DFT results

At the r2SCAN+U level, Ba2CuMgNi2F14 (P-1) shows a ΔEf of -2.92 eV/atom.
At the vdW-DF3-opt2 level, tin monoselenide (P-3m1) shows a ΔEf of -0.34 eV/atom. Measurements on SnSe (Pnma) find a formation enthalpy of -88.6 kJ/mol, or -0.459 eV/atom.
According to r2SCAN+rVV10, Rb2ZrS4 (Pbca) has a ΔEf of -1.53 eV/atom.
At the r2SCAN+rVV10 level, Cs3InSe3 (C2/m) shows a ΔEf of -1.30 eV/atom.
According to r2SCAN+rVV10, KV2Te3 (P2_1/m) has a ΔEf of -0.71 eV/atom.
At the SevenNet-l3i5 (machine-learned potential) level, V2PdSi2 (P4/mbm) shows a ΔEf of -0.44 eV/atom.
According to PBEsol, Mn5Mo2 (I4/mmm) (remark: doubtful) has a ΔEf of 0.13 eV/atom.
According to HSE06, RbLi2P (R-3m) (remark: doubtful: it includes the strain energy of another functional's geometry) has a ΔEf of -0.59 eV/atom.